Computed values

| formula | space group | functional | remark | highest zone-center phonon [cm-1] |
|---|---|---|---|---|
| PdSe | P42/m | r2SCAN | without LO-TO splitting | 259 |